(001) AuS5Y6 surface [C2/m], outermost layer half a layer of Y, subsurface AuS2 by r²SCAN -> E_vac − E_F 2.78 eV
Fe9ScY2 [R-3m] by v2-sregTM -> calculated E_gap 0.00 eV
C [R-3m] by r2SCAN+rVV10 -> solar absorptance of an opaque sample 74 %, VLT (10 nm film) 58 %, hyperbolic spectral bandwidth Δ(ħω) 0.00 eV, average interband ε₂ between 800 and 2500 nm 9.6
NbMn4Al [F-43m] by r²SCAN -> absolute value of the nuclear quadrupole coupling constant of manganese 25.3 MHz, highest pure quadrupole resonance frequency of manganese 6.87 MHz, zz component of the Al electric-field-gradient tensor in its principal axis system -0.32 ×10²¹ V/m², electric field gradient asymmetry η at the aluminum nucleus 0.00, absolute value of the nuclear quadrupole coupling constant of aluminum 1.15 MHz, highest pure quadrupole resonance frequency of aluminum 0.345 MHz
MgCrF6 [P312], neutral F interstitial, 24-atom cell by r2SCAN+rVV10 -> net spin magnetization integrated over the cell 5 Bohr magnetons, largest local magnetic moment (spin contribution) 1.711 Bohr magnetons
LiMnPd2 [Fm-3m], on the lattice of MnPd2Ga by PBEsol+DMFT -> calculated E_gap 0.00 eV
Al2Cu2Nb2NiRh [P-4m2] by PET-OMat-S (machine-learned potential) -> lowest Γ-point phonon frequency excluding acoustic modes (imaginary reported as negative) 52.80 cm-1
BaBiNa [P-62m], at 600 K by r2SCAN+rVV10 -> lattice thermal conductivity along the a axis within a single 100 nm grain 0.69 W m-1 K-1, intragrain lattice thermal conductivity along b for a grain size of 100 nm 0.69 W m-1 K-1, lattice contribution to the thermal conductivity along c within one grain of size 100 nm 0.93 W m-1 K-1
Sc0.25Cr0.75N [Fm-3m], configurationally random alloy by r²SCAN -> average Sc–N bond length 2.16 angstrom, average Cr–N bond length 2.10 angstrom
(11-20) CoCuRu2 surface [P-6m2], 7.8 Å film by HSE -> near-Fermi-level density of states (DOS, window half-width ≈ 0.2 eV) 0.468 states/eV per atom, DOS spin polarization near E_F -21.61 %, largest local magnetic moment (spin contribution) 2.260 Bohr magnetons
C15b LaMgNi4 by BEEF-vdW -> total magnetic moment per atom 0.00 μ_B/atom
Sc4SiTeSe2 [P2/m] by r²SCAN -> E_form -1.46 eV/atom
CrFe5Pt6 [Cmmm] by r²SCAN -> product of resistivity and electron mean free path along the least favourable axis 17.2 ×10⁻¹⁶ Ω m², spin polarization P of the electric current 61 %
Na2Hg2Te3 [R-3m], temperature: 300, doping: 20 by r2SCAN with spin-orbit coupling -> electron m*_cond at n = 10²⁰ cm⁻³ and 300 K 0.21 m_0, conductivity effective mass at a hole concentration of 10²⁰ cm⁻³ and 300 K 1.17 m_0, power factor S²σ at optimal hole doping at 300 K for a relaxation time of 10 fs 8.3 μW/(cm K²), maximum p-type power factor along the best axis at 300 K (τ = 10 fs) 10.0 μW/(cm K²)
TlBa2Cr2F11 [I4/mmm] by r2SCAN+U -> bulk modulus B_0 43 GPa
LiMn2O8P2 [P21] by r2SCAN+U shifted to the HSE06 gap -> direct absorption edge (α = 10 μm⁻¹) 1.18 eV
Ag2CaO4 [I41/a], H interstitial defect, in equilibrium with the phases into which the crystal would decompose by r2SCAN with HSE06 band edges (remark: further charges may be stable) -> charge-state +1 formation energy (E_F at the VB maximum) -0.78 eV
Hg2Zn3S2Te3 [R3m] by r2SCAN+rVV10 -> mean atomic volume 26.9 Å³/atom
ZrSn2 [Fddd] by PBEsol + spin-orbit coupling -> electron–phonon coupling constant λ 0.26, relative contribution of the three lowest phonon branches to λ 22 %, critical temperature for superconductivity 0.00 K, superconducting Tc from anisotropic theory 0.00 K, γ (with electron-phonon mass enhancement) 3.1 mJ/(K² mol of formula units), total DOS at the Fermi level (both spins) 0.35 per eV per atom
Au2Cu [C2/m] by r²SCAN -> average net Bader charge per Cu atom 0.33 e, average net Bader charge per Au atom -0.16 e
Ge8Ni5Sc9 [Immm] by r²SCAN (remark: without LO-TO splitting) -> highest-frequency Γ mode without LO–TO splitting 297 cm-1
Ba4SrSn5O15 [P4/mmm], electrons by r2SCAN + spin-orbit coupling -> 600 K Seebeck coefficient when doped to 1e+18 carriers per cubic centimeter -380 μV/K, 600 K Seebeck coefficient when doped to 1e+19 carriers per cubic centimeter -192 μV/K, 600 K Seebeck coefficient when doped to 1e+20 carriers per cubic centimeter -51 μV/K
CCuMnSc2 [P4/mmm] by PET-OMat-S (machine-learned potential) (remark: not the ground state) -> bulk modulus B_0 108 GPa
(001) Cl2N3Ru surface [C2/m] by r2SCAN+rVV10 -> surface IP 6.08 eV